- ScTiN₂ in R-3m, #166: phonons alone in PBEsol, at 300 K electron mean free path at 300 K 7.7 nm
- Lu₂RhIr in Fm-3m, #225: phonons alone in PBEsol, at 300 K electron mean free path at 300 K 44.7 nm
- Sc₂OsPt in Fm-3m, #225: phonons alone in PBEsol, at 300 K electron mean free path at 300 K 57.3 nm
- La₂ThC₂ in P-3m1, #164: phonons alone in PBEsol, at 300 K electron mean free path at 300 K 5.2 nm
- Th₂RhSi₃ in Imm2, #44: phonons alone in PBEsol, at 300 K electron mean free path at 300 K 6.1 nm
- LaRh₂Si₂ in I4/mmm, #139: phonons alone in PBEsol, at 300 K electron mean free path at 300 K 6.7 nm
- BaZnSn₃ in I4mm, #107: phonons alone in PBEsol, at 300 K electron mean free path at 300 K 8.2 nm
- LaCuSn in P6₃/mmc, #194: phonons alone in r²SCAN, at 300 K electron mean free path at 300 K 22.5 nm
- Sr2RhH4 in I4/mmm: phonons alone in PBEsol, at 300 K electron mean free path at 300 K 14.0 nm
- NaSrHg₂Pb₂ in P-6m2, #187: phonons alone in PBEsol, at 300 K electron mean free path at 300 K 5.4 nm
- NaCu₂Si in R-3m, #166: phonons alone in PBEsol, at 300 K electron mean free path at 300 K 12.6 nm
- MgPd2Cd in P4/mmm: phonons alone in PBEsol, at 300 K electron mean free path at 300 K 30.8 nm
- trinickel silicide in Pm-3m, #221: phonons alone in PBEsol, at 300 K electron mean free path at 300 K 11.1 nm
- LiPd₅P in P4/mmm, #123: phonons alone in PBEsol, at 300 K electron mean free path at 300 K 11.3 nm
- ScTi₂N₃ in Immm, #71: phonons alone in PBEsol, at 300 K electron mean free path at 300 K 5.7 nm
- KBa₄Zn₂Al₃Sb in P-6m2, #187: phonons alone in r²SCAN, at 300 K electron mean free path at 300 K 18.3 nm